Mg2VAu8 in C2/m was studied in r²SCAN, where its formation energy per atom equals -0.3 eV atom⁻¹.
Hf4Co3Au in Pm was studied in HSE06, where its formation energy per atom equals -0.2 eV atom⁻¹.
Within PBEsol, TaCuGaAl in Pmmm is found to have a formation energy per atom of -0.2 eV atom⁻¹.
Mg4SSe2Te in P-4m2 was studied in r²SCAN, where its formation energy per atom equals -1.4 eV atom⁻¹.
Within r²SCAN+rVV10, NaCmCl4 in P-1 is found to have a formation energy per atom of -2.4 eV atom⁻¹.
Within vdW-DF-cx, α-phosphorus sesquisulfide is found to have a formation energy per atom of -0.1 eV atom⁻¹. Experiment gives it a formation enthalpy of -224.6 kJ/mol, or -0.3325 eV/atom (298 K).
CaCrSiO5 in C2/c was studied in r²SCAN+U, where its formation energy per atom equals -2.9 eV atom⁻¹.
Within r²SCAN+rVV10, FrAgCl2 in Cmcm is found to have a formation energy per atom of -1.5 eV atom⁻¹.